r2SCAN meta-GGA predicts that ordered Mg₀.₇₅Hg₀.₂₅O [Pmn2₁] has a highest longitudinal piezoelectric constant e of 1.34 C/m², a longitudinal d_max of 15.1 pC/N, a largest piezoelectric shear constant d of 20.9 pC/N, an abs(dh) of 0.1 pC/N, a largest longitudinal open-circuit electric field per unit uniaxial stress of 130 mV m/N and a (k_t²)_max of 10.6 %.

r2SCAN meta-GGA predicts that B2 C6 Ca1 [Fmm2] has a highest longitudinal piezoelectric constant e of 1.03 C/m², a longitudinal d_max of 1.8 pC/N, a largest piezoelectric shear constant d of 3.1 pC/N, an abs(dh) of 1.7 pC/N, a largest longitudinal open-circuit electric field per unit uniaxial stress of 12.2 mV m/N and a (k_t²)_max of 1.1 %.

r2SCAN meta-GGA gives Cu1 Se7 Si1 Y3 [P6₃] a highest longitudinal piezoelectric constant e of 1.57 C/m², a longitudinal d_max of 48.7 pC/N, a largest piezoelectric shear constant d of 53.3 pC/N, an abs(dh) of 13.0 pC/N, a largest longitudinal open-circuit electric field per unit uniaxial stress of 199 mV m/N and a (k_t²)_max of 19.3 %.

r2SCAN meta-GGA predicts that ordered GaAs₀.₂₅P₀.₇₅ [P4̄3m] has a highest longitudinal piezoelectric constant e of 0.20 C/m², a longitudinal d_max of 1.4 pC/N, a largest piezoelectric shear constant d of 2.4 pC/N, an abs(dh) of 0.0 pC/N, a largest longitudinal open-circuit electric field per unit uniaxial stress of 13.4 mV m/N and a (k_t²)_max of 0.2 %.

r2SCAN meta-GGA predicts that ordered GaSb₀.₅P₀.₅ [I4̄2d] has a highest longitudinal piezoelectric constant e of 0.26 C/m², a longitudinal d_max of 2.3 pC/N, a largest piezoelectric shear constant d of 4.2 pC/N, an abs(dh) of 0.0 pC/N, a largest longitudinal open-circuit electric field per unit uniaxial stress of 18.7 mV m/N and a (k_t²)_max of 0.4 %.

r2SCAN meta-GGA gives sodium zinc orthosilicate [Pc] a highest longitudinal piezoelectric constant e of 0.86 C/m², a longitudinal d_max of 12.3 pC/N, a largest piezoelectric shear constant d of 19.7 pC/N, an abs(dh) of 2.1 pC/N, a largest longitudinal open-circuit electric field per unit uniaxial stress of 170 mV m/N and a (k_t²)_max of 9.1 %.